Simulation summary

[r2SCAN meta-GGA] cubic intermetallic ZrCu2Zn (Fm-3m, #225), single rhodium impurity atom (remark: it replaces Cu): heat of solution at saturation = 0.66 eV, change of volume = 3.0 Å³ per solute atom
[HSE06 hybrid DFT] tetragonal Ti2N2O (I4/mmm, #139): computed smallest direct gap = 2.127 eV